We ran r²SCAN on tetragonal cesium magnesium hydride (Cs2MgH4) (I4/mmm) (temperature: 300 K) and found that its 100 × F_cubic/F_harmonic at classical thermal displacements is 24, its four-phonon scattering as a percentage of all scattering of heat-carrying phonons is 9 and its percentage of lattice thermal conductivity from wave-like tunnelling is 4. When Mg6TiO8 (Fm-3m) (at 600 K) is calculated with r²SCAN, the 100 × F_cubic/F_harmonic at classical thermal displacements is 19, the four-phonon scattering as a percentage of all scattering of heat-carrying phonons is 9 and the percentage of lattice thermal conductivity from wave-like tunnelling is 16. We ran r²SCAN on BaZn2As2 (P-3m1) (at 300 K) and found that its 100 × F_cubic/F_harmonic at classical thermal displacements is 23, its four-phonon scattering as a percentage of all scattering of heat-carrying phonons is 7 and its percentage of lattice thermal conductivity from wave-like tunnelling is 3. When orthorhombic iridium germanide (IrGe) (Pnma) (temperature: 600 K) is calculated with r²SCAN, the 100 × F_cubic/F_harmonic at classical thermal displacements is 27, the four-phonon scattering as a percentage of all scattering of heat-carrying phonons is 10 and the percentage of lattice thermal conductivity from wave-like tunnelling is 8. We ran r²SCAN+rVV10 on monoclinic Ga2Te2Se (Cc) (temperature: 600 K) and found that its 100 × F_cubic/F_harmonic at classical thermal displacements is 26, its four-phonon scattering as a percentage of all scattering of heat-carrying phonons is 25 and its percentage of lattice thermal conductivity from wave-like tunnelling is 10. We ran r²SCAN on tetragonal Cs3TaO8 (I-42m) (temperature: 300 K) and found that its 100 × F_cubic/F_harmonic at classical thermal displacements is 20, its four-phonon scattering as a percentage of all scattering of heat-carrying phonons is 21 and its percentage of lattice thermal conductivity from wave-like tunnelling is 29. We ran r²SCAN+U on double perovskite RuNiY2O6 (temperature: 300 K) and found that its 100 × F_cubic/F_harmonic at classical thermal displacements is 16, its four-phonon scattering as a percentage of all scattering of heat-carrying phonons is 5 and its percentage of lattice thermal conductivity from wave-like tunnelling is 8. When Sr6P3N (R-3) (at 300 K) is calculated with r²SCAN+rVV10, the 100 × F_cubic/F_harmonic at classical thermal displacements is 18, the four-phonon scattering as a percentage of all scattering of heat-carrying phonons is 6 and the percentage of lattice thermal conductivity from wave-like tunnelling is 10. When orthorhombic CuO2F (C2221) (temperature: 600 K) is calculated with r²SCAN+rVV10, the 100 × F_cubic/F_harmonic at classical thermal displacements is 23, the four-phonon scattering as a percentage of all scattering of heat-carrying phonons is 18 and the percentage of lattice thermal conductivity from wave-like tunnelling is 10. When tetragonal MnNiTeO6 (P42nm) (temperature: 300 K) is calculated with r²SCAN+U, the 100 × F_cubic/F_harmonic at classical thermal displacements is 13, the four-phonon scattering as a percentage of all scattering of heat-carrying phonons is 3 and the percentage of lattice thermal conductivity from wave-like tunnelling is 1. We ran r²SCAN on monoclinic GeSiON2 (P21) (temperature: 600 K) and found that its 100 × F_cubic/F_harmonic at classical thermal displacements is 18, its four-phonon scattering as a percentage of all scattering of heat-carrying phonons is 11 and its percentage of lattice thermal conductivity from wave-like tunnelling is 1. When triclinic SrMg2As2O8 (P-1) (temperature: 300 K) is calculated with r²SCAN, the 100 × F_cubic/F_harmonic at classical thermal displacements is 15, the four-phonon scattering as a percentage of all scattering of heat-carrying phonons is 6 and the percentage of lattice thermal conductivity from wave-like tunnelling is 16. When trigonal RaTlIO6 (P312) (temperature: 300 K) is calculated with r²SCAN, the 100 × F_cubic/F_harmonic at classical thermal displacements is 14, the four-phonon scattering as a percentage of all scattering of heat-carrying phonons is 14 and the percentage of lattice thermal conductivity from wave-like tunnelling is 8. When half-Heusler VRuSb (F-43m) (at 300 K) is calculated with r²SCAN, the 100 × F_cubic/F_harmonic at classical thermal displacements is 14, the four-phonon scattering as a percentage of all scattering of heat-carrying phonons is 6 and the percentage of lattice thermal conductivity from wave-like tunnelling is 0.00. When hexagonal barium strontium arsenide (BaSrAs2) (P-62m) (temperature: 300 K) is calculated with r²SCAN+rVV10, the 100 × F_cubic/F_harmonic at classical thermal displacements is 22, the four-phonon scattering as a percentage of all scattering of heat-carrying phonons is 7 and the percentage of lattice thermal conductivity from wave-like tunnelling is 5. When triclinic CuZn2P2O8 (P-1) (temperature: 600 K) is calculated with r²SCAN, the 100 × F_cubic/F_harmonic at classical thermal displacements is 20, the four-phonon scattering as a percentage of all scattering of heat-carrying phonons is 13 and the percentage of lattice thermal conductivity from wave-like tunnelling is 13. When monoclinic strontium copper oxide (Sr4Cu2O7) (P21/c) (temperature: 600 K) is calculated with r²SCAN, the 100 × F_cubic/F_harmonic at classical thermal displacements is 23, the four-phonon scattering as a percentage of all scattering of heat-carrying phonons is 12 and the percentage of lattice thermal conductivity from wave-like tunnelling is 23. When orthorhombic TaNaO3 (Pnma) (temperature: 300 K) is calculated with r²SCAN, the 100 × F_cubic/F_harmonic at classical thermal displacements is 14, the four-phonon scattering as a percentage of all scattering of heat-carrying phonons is 14 and the percentage of lattice thermal conductivity from wave-like tunnelling is 17. When LiEuPS4 (I41/acd) (at 300 K) is calculated with r²SCAN, the 100 × F_cubic/F_harmonic at classical thermal displacements is 19, the four-phonon scattering as a percentage of all scattering of heat-carrying phonons is 7 and the percentage of lattice thermal conductivity from wave-like tunnelling is 16. We ran r²SCAN on rhombohedral VCu3Te3S (R3m) (temperature: 300 K) and found that its 100 × F_cubic/F_harmonic at classical thermal displacements is 19, its four-phonon scattering as a percentage of all scattering of heat-carrying phonons is 10 and its percentage of lattice thermal conductivity from wave-like tunnelling is 1. When orthorhombic LuFeO3 (Pnma) (at 300 K) is calculated with r²SCAN+U, the 100 × F_cubic/F_harmonic at classical thermal displacements is 14, the four-phonon scattering as a percentage of all scattering of heat-carrying phonons is 14 and the percentage of lattice thermal conductivity from wave-like tunnelling is 10. We ran r²SCAN+rVV10 on monoclinic Li2B2O8H4 (P21/c) (temperature: 300 K) and found that its 100 × F_cubic/F_harmonic at classical thermal displacements is 16. We ran r²SCAN+U on tetragonal barium chromium tungsten oxide (Ba2CrWO6) (I4/mmm) (temperature: 300 K) and found that its 100 × F_cubic/F_harmonic at classical thermal displacements is 16, its four-phonon scattering as a percentage of all scattering of heat-carrying phonons is 11 and its percentage of lattice thermal conductivity from wave-like tunnelling is 5. We ran r²SCAN+rVV10 on orthorhombic Nb2Cs5S4Br9 (Immm) (temperature: 300 K) and found that its 100 × F_cubic/F_harmonic at classical thermal displacements is 20, its four-phonon scattering as a percentage of all scattering of heat-carrying phonons is 12 and its percentage of lattice thermal conductivity from wave-like tunnelling is 20. We ran r²SCAN+rVV10 on rhombohedral cesium holmium bromide (Cs3Ho2Br9) (R-3c) (temperature: 300 K) and found that its 100 × F_cubic/F_harmonic at classical thermal displacements is 24, its four-phonon scattering as a percentage of all scattering of heat-carrying phonons is 19 and its percentage of lattice thermal conductivity from wave-like tunnelling is 36. When monoclinic CrNaSi2O6 (C2/c) (temperature: 600 K) is calculated with r²SCAN+U, the 100 × F_cubic/F_harmonic at classical thermal displacements is 19, the four-phonon scattering as a percentage of all scattering of heat-carrying phonons is 20 and the percentage of lattice thermal conductivity from wave-like tunnelling is 18. When MnO2 (I4/m) (at 600 K) is calculated with r²SCAN+U, the 100 × F_cubic/F_harmonic at classical thermal displacements is 18, the four-phonon scattering as a percentage of all scattering of heat-carrying phonons is 6 and the percentage of lattice thermal conductivity from wave-like tunnelling is 2. We ran r²SCAN on α-P3N5 (C2/c) (temperature: 600 K) and found that its 100 × F_cubic/F_harmonic at classical thermal displacements is 15, its four-phonon scattering as a percentage of all scattering of heat-carrying phonons is 33 and its percentage of lattice thermal conductivity from wave-like tunnelling is 21. When K2Mn3S4 (P2/c) (at 300 K) is calculated with r²SCAN, the 100 × F_cubic/F_harmonic at classical thermal displacements is 23, the four-phonon scattering as a percentage of all scattering of heat-carrying phonons is 21 and the percentage of lattice thermal conductivity from wave-like tunnelling is 16. We ran r²SCAN on hexagonal gadolinium copper tin sulfide (Gd3CuSnS7) (P63) (temperature: 300 K) and found that its 100 × F_cubic/F_harmonic at classical thermal displacements is 19, its four-phonon scattering as a percentage of all scattering of heat-carrying phonons is 9 and its percentage of lattice thermal conductivity from wave-like tunnelling is 14. We ran r²SCAN on trigonal TaCaSbO6 (P-31c) (temperature: 300 K) and found that its 100 × F_cubic/F_harmonic at classical thermal displacements is 14, its four-phonon scattering as a percentage of all scattering of heat-carrying phonons is 5 and its percentage of lattice thermal conductivity from wave-like tunnelling is 5. We ran r²SCAN on BiAlCrO6 (P42nm) (at 300 K) and found that its 100 × F_cubic/F_harmonic at classical thermal displacements is 13, its four-phonon scattering as a percentage of all scattering of heat-carrying phonons is 3 and its percentage of lattice thermal conductivity from wave-like tunnelling is 5.